## Ba<sub>2</sub>Si<sub>3</sub> in Cmcm
r2SCAN results
average Bader volume of Ba: 29.2 Å3
average Bader volume of Si: 26.4 Å3

## C<sub>17</sub>H<sub>14</sub>ClN<sub>3</sub>O<sub>4</sub> in C2/c
r2SCAN+rVV10 results
average Bader volume of C: 10.2 Å3
average Bader volume of H: 5.9 Å3
average Bader volume of O: 17.3 Å3
average Bader volume of N: 13.6 Å3
average Bader volume of Cl: 5.5 Å3

## Sc<sub>4</sub>GaCBi in Cmcm
r2SCAN results
average Bader volume of Sc: 12.2 Å3
average Bader volume of Ga: 37.7 Å3
average Bader volume of C: 16.6 Å3
average Bader volume of Bi: 41.6 Å3

## NdHo<sub>3</sub>S<sub>6</sub> in P2<sub>1</sub>/m
r2SCAN results
average Bader volume of Nd: 18.8 Å3
average Bader volume of Ho: 15.2 Å3
average Bader volume of S: 28.3 Å3

## MoRh6Ir2 in C2/m
r2SCAN results
average Bader volume of Mo: 11.9 Å3
average Bader volume of Rh: 13.8 Å3
average Bader volume of Ir: 15.7 Å3

## Ba2RhPtSn4 in Amm2
r2SCAN results
average Bader volume of Ba: 28.2 Å3
average Bader volume of Rh: 23.3 Å3
average Bader volume of Pt: 26.7 Å3
average Bader volume of Sn: 27.7 Å3

## Sr<sub>2</sub>CaCu<sub>4</sub>O<sub>8</sub> in Cmmm
r2SCAN results
average Bader volume of Sr: 16.3 Å3
average Bader volume of Ca: 10.9 Å3
average Bader volume of Cu: 10.8 Å3
average Bader volume of O: 12.7 Å3

## La<sub>8</sub>RhPt<sub>5</sub> in I-4
r2SCAN results
average Bader volume of La: 23.2 Å3
average Bader volume of Rh: 30.5 Å3
average Bader volume of Pt: 32.8 Å3

## CuMnRuO6 in C2/c
r2SCAN+U results
average Bader volume of Cu: 9.2 Å3
average Bader volume of Mn: 6.5 Å3
average Bader volume of Ru: 9.3 Å3
average Bader volume of O: 11.1 Å3

## MgMnWO<sub>6</sub> in P4<sub>2</sub>nm
r2SCAN+U results
average Bader volume of Mg: 4.5 Å3
average Bader volume of Mn: 6.6 Å3
average Bader volume of W: 8.5 Å3
average Bader volume of O: 12.2 Å3

## LaAcI<sub>5</sub> in P2<sub>1</sub>/m
r2SCAN+rVV10 results
average Bader volume of La: 26.0 Å3
average Bader volume of Ac: 28.2 Å3
average Bader volume of I: 46.5 Å3

## Zr<sub>6</sub>Sn<sub>2</sub>O in P4/mnc
r2SCAN results
average Bader volume of Zr: 18.3 Å3
average Bader volume of Sn: 30.0 Å3
average Bader volume of O: 10.6 Å3

## Cs<sub>2</sub>MgCl<sub>4</sub> in Pnma
r2SCAN+rVV10 results
average Bader volume of Cs: 38.7 Å3
average Bader volume of Mg: 5.8 Å3
average Bader volume of Cl: 37.4 Å3

## NO<sub>3</sub>Br in P2<sub>1</sub>2<sub>1</sub>2<sub>1</sub>
r2SCAN+rVV10 results
average Bader volume of N: 5.7 Å3
average Bader volume of Br: 29.5 Å3
average Bader volume of O: 13.7 Å3

## Ag<sub>3</sub>ClF<sub>5</sub> in C2/m
r2SCAN results
average Bader volume of Ag: 15.7 Å3
average Bader volume of Cl: 24.5 Å3
average Bader volume of F: 14.4 Å3

## Rb4Mn3SnCl12 in Im-3m
r2SCAN+U+rVV10 results
average Bader volume of Rb: 29.3 Å3
average Bader volume of Mn: 11.2 Å3
average Bader volume of Sn: 19.5 Å3
average Bader volume of Cl: 31.4 Å3

## Yb<sub>2</sub>TcH<sub>6</sub> in Fm-3m
r2SCAN results
average Bader volume of Yb: 14.8 Å3
average Bader volume of Tc: 16.3 Å3
average Bader volume of H: 7.2 Å3

## Ca<sub>6</sub>Si<sub>2</sub>O in Fm-3m
r2SCAN results
average Bader volume of Ca: 15.5 Å3
average Bader volume of Si: 49.2 Å3
average Bader volume of O: 15.1 Å3

## W4Mo3Cr in P4/mmm
r2SCAN results
average Bader volume of W: 16.6 Å3
average Bader volume of Mo: 14.8 Å3
average Bader volume of Cr: 11.2 Å3

## ZnNiAu<sub>2</sub>O<sub>6</sub> in C2/c
r2SCAN+U results
average Bader volume of Zn: 9.0 Å3
average Bader volume of Ni: 8.6 Å3
average Bader volume of Au: 15.9 Å3
average Bader volume of O: 11.1 Å3

## Mg<sub>4</sub>Rh<sub>2</sub>In<sub>3</sub> in C2/m
r2SCAN results
average Bader volume of Mg: 6.8 Å3
average Bader volume of Rh: 30.6 Å3
average Bader volume of In: 29.3 Å3

## Cs3Sc3NpSe8 in R-3m
r2SCAN+rVV10 results
average Bader volume of Cs: 36.5 Å3
average Bader volume of Sc: 11.0 Å3
average Bader volume of Np: 20.1 Å3
average Bader volume of Se: 35.9 Å3

## C10H17ON in P1
r2SCAN+rVV10 results
average Bader volume of C: 8.0 Å3
average Bader volume of H: 6.5 Å3
average Bader volume of O: 15.5 Å3
average Bader volume of N: 22.7 Å3

## AgNpBr5 in C2/c
r2SCAN+U results
average Bader volume of Ag: 25.0 Å3
average Bader volume of Np: 19.9 Å3
average Bader volume of Br: 40.0 Å3